DFT results

Sc<sub>6</sub>As<sub>3</sub>P<sub>2</sub>Te in C2/m | r2SCAN | bare conduction-electron plasma energy E<sub>p</sub>: 3.20 eV | minimum principal-axis bare plasma energy ħω_p,min: 3.05 eV | energy of the lowest plasmon mode: 17.31 eV | interband absorption onset energy: 0.70 eV | solar absorptance of an opaque sample: 61 % | daylight transmittance of a 10 nm film: 34 %
Y<sub>3</sub>Rh<sub>2</sub>Si<sub>3</sub> (yttrium rhodium silicide) in Cmcm | r2SCAN | bare conduction-electron plasma energy E<sub>p</sub>: 2.30 eV | minimum principal-axis bare plasma energy ħω_p,min: 1.90 eV | energy of the lowest plasmon mode: 16.53 eV | solar absorptance of an opaque sample: 51 % | daylight transmittance of a 10 nm film: 31 % | hyperbolic window width: 0.00 eV